formula, space group, method, principal component of the electric field gradient at the nitrogen site [×10²¹ V/m²], N-site field-gradient asymmetry parameter, magnitude of C_Q(N) [MHz], highest zero-field quadrupole resonance frequency of the N nuclei [MHz], principal component of the electric field gradient at the copper site [×10²¹ V/m²], Cu-site field-gradient asymmetry parameter
monoclinic C12H12CuN2O6S, C2/c, r²SCAN+rVV10, -5.64, 0.04, 2.79, 2.12, -11.9, 0.02